First-principles data

Task: estimate the r2SCAN+U result for ZnIn2CrO6 (zinc indium chromium oxide) [P1] (at 300 K).
Answer: lattice thermal conductivity 5.2 W/(m K), isotopically pure lattice thermal conductivity 5.2 W/(m K), lattice thermal conductivity in 100 nm grains 3.4 W/(m K), lattice thermal diffusivity 1.8 mm²/s, isochoric heat capacity 2.87 MJ/(m³ K) and heat capacity weighted anharmonic linewidth percent of frequency 2.5

Task: estimate the PBEsol+DMFT result for the Sr-Co-Al compound SrCo2Al9 [P6/mmm].
Answer: largest lasting moment of a d shell in the paramagnet 0.035 μB and largest instantaneous moment of a d shell 1.285 μB

Task: estimate the r2SCAN+U+rVV10 result for Fe7Sb10O18Br8 [P-1].
Answer: density 5.20 g/cm³ and energy above competing phases -9 meV/atom

Task: estimate the r2SCAN+U result for a (100)-oriented surface of olivine NiMgSiO4.
Answer: surface ionization energy 6.15 eV

Task: estimate the PBEsol result for La2Y2O [P4/mmm] (remark: doubtful: the cell and its end members may not have kept one structure).
Answer: energy of mixing from La4O and Y4O in the Pm-3m structure -31.91 meV/atom

Q: What does r²SCAN give for AuNaRb3ICl2 [Pm]?
A: The static dielectric constant is 7.8.

Q: What does r2SCAN with HSE06 band edges give for Y on the Sc site in Y3ScO6 (yttrium scandium oxide) [Ia-3] (remark: Its formation energy is below zero at every Fermi level, so either the crystal takes up this defect in bulk, or a competing phase that would limit it isn't listed)?
A: The unpaired electrons (charge 0) is 0.00, the unpaired electrons (charge -1) is 1 and the unpaired electrons (charge -2) is 0.00.

Q: What does MACE-MPA-0 (machine-learned potential) give for the Fe-Ni-Co compound FeNiCo16 [C2/m]?
A: The shear modulus (Hill average) is 97.78 GPa, the Young's modulus (Hill average) is 251.2 GPa, the Poisson's ratio (Hill average) is 0.285, the longitudinal speed of sound in a polycrystal is 6.045 km/s, the transverse speed of sound in a polycrystal is 3.317 km/s and the elastic Debye temperature is 495.4 K.

Q: What does r2SCAN+rVV10 give for AgBiCl4 (silver bismuth chloride) [C2/c]?
A: The formation energy is -1.01 eV/atom.

Task: estimate the r2SCAN+rVV10 result for LuNiSb (110) on top of KPrS2 (10-14).
Answer: work of separation 0.853 J/m², shortest distance across 2.65 Å and interface dipole 0.766 eV

Task: estimate the r²SCAN result for D024 ZrPt3 [P63/mmc].
Answer: formation energy -1.12 eV/atom
Measurements on ZrPt3 (P63/mmc) find a formation enthalpy of -552 kJ/mol (298 K).

Task: estimate the r2SCAN+U+rVV10 shifted to the HSE06 gap result for MnF2·2H2O [C2/m].
Answer: onset of direct absorption at 1 per μm 6.22 eV, theoretical onset above band gap 1.08 eV, onset of direct absorption at 10 per μm 8.42 eV, direct absorption at 589 nm 0.00 per μm and efficiency of an ideal solar cell 0.5 μm thick by direct absorption 0.0 %

Task: estimate the r²SCAN result for the Sr-Rh-Ir-Ga compound Sr2Rh3IrGa4 [P-4m2].
Answer: interband ε2 (0.5 eV) 68, interband ε2 (0.75 eV) 46, interband ε2 (1 eV) 33, interband ε2 (1.25 eV) 32, interband ε2 (1.5 eV) 28 and interband ε2 (2 eV) 18

Q: What does r2SCAN+U give for CdMn2P4O14 [P-1]?
A: The energy above hull is 0.0 meV/atom and the density is 3.80 g/cm³.

Task: estimate the r²SCAN result for amorphous Zr62N38 (remark: a learned potential made the glass; some cells are partly ordered; this method failed its lab check).
Answer: total thermal conductivity at 300 K 3.26 W/(m K), electronic thermal conductivity at 300 K 2.65 W/(m K) and vibrational thermal conductivity at 300 K 0.61 W/(m K)

Task: estimate the r²SCAN result for Zn2Si2AsP3 [C2].
Answer: lattice thermal conductivity in its best direction at 300 K by the Boltzmann equation in r2SCAN 25.14 W/(m K)